First-principles data

crystal & space group & case & theory & remark & result \\
\hline
amorphous Fe74P18B8 & - & - & r2SCAN & a learned potential made the glass & volumetric mass density 7.03 g/cm^3 \\
Na$_2$CoV$_2$O$_4$F$_6$·2H$_2$O & No. 14 & - & HSE06 & - & calculated band gap 3.39 eV \\
Cd$_2$Cs$_3$Cl$_4$F$_3$ & No. 44 & - & r²SCAN+rVV10 shifted to the HSE06 gap & - & optical absorption edge at 1 μm⁻¹ (direct transitions only) 5.24 eV; calculated absorption onset energy minus bandgap 0.54 eV; optical absorption edge at 10 μm⁻¹ (direct transitions only) 6.39 eV; direct absorption coefficient at 589 nm 0.00 per μm; ideal PCE at 0.5 μm absorber thickness (direct transitions only) 0.0 % \\
Ga$_4$CdSb$_4$S & No. 160 & - & HSE06+D3 & - & formation energy per atom -0.29 eV/atom \\
radium technetium oxide (Ra$_3$Tc$_2$O$_9$) & No. 166 & - & r2SCAN & - & mean-field ordering temperature 399 K; Θ$_{CW}$ 399 K; total magnon bandwidth W$_{mag}$ 417 meV \\
ScAgP$_2$S$_6$ & No. 163 & Cl$_{S}$ & r²SCAN+rVV10 with HSE06 band edges & - & ZPL of the conduction-band-to-defect transition (initial charge state +1) 1.49 eV; classical energy barrier to non-radiative electron capture by the defect in charge state +1 0.08 eV \\
zinc rhodium fluoride (ZnRhF$_5$) & No. 15 & Rh$_{Zn}$ & HSE06 & further charges may be stable & transition level ε(+/0) measured from the VBM 1.72 eV; transition level ε(+/0) measured down from the CBM 1.51 eV \\
LaSe$_2$ (lanthanum diselenide) & No. 28 & - & PET-OMAD-S (machine-learned potential) & - & average volume per atom 25.8 Å³/atom \\